Simulation summary

With r²SCAN with HSE06 band edges, we obtain for interstitial O in Au2(Se2O5)(SeO3)2 in C2/c (in equilibrium with the phases into which the crystal would decompose) a formation energy with the Fermi level at midgap of 1.22 eV.